Computed values

| Crystal | Symmetry | Method | Result |
|---|---|---|---|
| NpN2 | Fm-3m | DFT (r2SCAN) | first-neighbor distance r(Np–N) 2.26 Å |
| Fr3AgF4 | Immm | DFT (r2SCAN) | first-neighbor distance r(Ag–F) 2.33 Å; first-neighbor distance r(Fr–F) 3.02 Å |
| Ba12Sr6Ca | R-3 | DFT (r2SCAN) | first-neighbor distance r(Sr–Ca) 4.10 Å; minimum Ba–Ba interatomic distance 4.30 Å |
| HfZr3P4 | Pm-3m | DFT (r2SCAN) | first-neighbor distance r(Hf–P) 2.64 Å; first-neighbor distance r(Zr–P) 2.64 Å |